First-principles data

According to DFT (PBE), LiGaO$_{2}$ (lithium gallium oxide) in #123 has a bulk modulus of 163 GPa. According to DFT (PBEsol), AlB2-type HfB$_{2}$ in #191 has a density of states within about 0.4 eV of the Fermi level of 0.089 states/eV per atom, a shear modulus (Hill average) of 257.9 GPa, a Young's modulus (Hill average) of 584.7 GPa, an elastic constant C11 of 630.0 GPa, an elastic constant C12 of 65.26 GPa and an elastic constant C13 of 133.4 GPa. In the lab, it shows a shear modulus of 223 GPa (ceramic) and a Young's modulus of 500 GPa (298 K). According to DFT (PBEsol), a (11-20) slab of ScAlN$_{2}$ (scandium aluminum nitride) in #166 (slab thickness = 7.6 Å) has a surface ionization energy of 3.78 eV. According to DFT (PBEsol), B2 ZnAu in #221 ((001) biaxial strain, ε = +0.8%) has a density of states within about 0.2 eV of the Fermi level of 0.231 states/eV per atom, a mean Fermi velocity of 14.81 10⁵ m/s, a Drude plasma energy (mean over directions) of 9.493 eV, a Drude plasma energy (in the basal plane) of 9.505 eV, a Drude plasma energy (along c) of 9.469 eV and a resistivity times mean free path, ρλ (mean over directions) of 8.149 10⁻¹⁶ Ω m².